Calculated properties

Formula; Space group; Functional; Volume of the conventional unit cell [Å³]; Number of formula units Z
Mg₃HfCu₈; P3m1; revTPSS; 167.0; 1